{"formula": "Rb2Na2CeS4", "sg": "C2/m", "xc": "r2SCAN+rVV10", "splitting of the top two valence bands [eV]": 0.00}
{"formula": "Zn2Ti2SnO7", "sg": "Cmcm", "xc": "r2SCAN", "splitting of the top two valence bands [eV]": 0.32}